crystal & theory & remark & calculated Tauc gap [eV] & refractive index at a wavelength of 633 nm \\
\hline
amorphous Al-Hf-O-N (cation ratio Al:Hf = 54:46, N/(N+O) = 0.14) & r2SCAN with HSE06's shift & a learned potential made the glass & 4.535 & 1.992 \\